First-principles data

PBEsol, harmonic gives TaN (space group P-62m) an edge ratio ν_high/ν_low of the lowest-frequency vibrational band gap calculated with PBEsol (1 if no gap opens) of 2.17, a PBEsol zero-point energy of 74.5 meV per atom and a vibrational entropy at 298 K (PBEsol) of 36.0 J/(mol K). When TaN (phase not stated) is measured, the standard entropy is 42.7 J/(mol K) (298 K).
PBEsol, harmonic gives Na3VO4 (space group Pmn21) an edge ratio ν_high/ν_low of the lowest-frequency vibrational band gap calculated with PBEsol (1 if no gap opens) of 1.2, a PBEsol zero-point energy of 61.3 meV per atom, a vibrational entropy at 298 K (PBEsol) of 184.0 J/(mol K) and a harmonic Cv(298 K) from PBEsol of 157.6 J/(mol K). When Na3VO4 (hexagonal) is measured, the standard entropy is 190.1 J/(mol K) (298 K). When Na3VO4 (phase not stated) is measured, the heat capacity is 164.6 J/(mol K) (295.99 K).
PBEsol, harmonic gives SrPd3Zn2 (space group P6/mmm) (at: L) an edge ratio ν_high/ν_low of the lowest-frequency vibrational band gap calculated with PBEsol (1 if no gap opens) of 1.05, a PBEsol zero-point energy of 25.6 meV per atom, a vibrational entropy at 298 K (PBEsol) of 229.2 J/(mol K) and a wavenumber of the lowest phonon branch at q = L (GGA-PBEsol, < 0 if imaginary) of 34 cm^-1.
PBEsol, harmonic predicts that CsPaSe3 (space group P63/mmc) (element: Cs) has an edge ratio ν_high/ν_low of the lowest-frequency vibrational band gap calculated with PBEsol (1 if no gap opens) of 1.1, a PBEsol zero-point energy of 18.1 meV per atom, a vibrational entropy at 298 K (PBEsol) of 252.5 J/(mol K), a normalized first moment of the Cs partial phonon DOS (PBEsol) of 38 cm^-1 and a PBEsol ⟨F⟩ of Cs of 13 N/m.